Simulation summary

With DFT (r2SCAN), we obtain for Ni$_6$TiSi$_2$Ge$_2$ (space group Amm2, #38) a unit cell volume (Z = 2) of 268.9 Å³.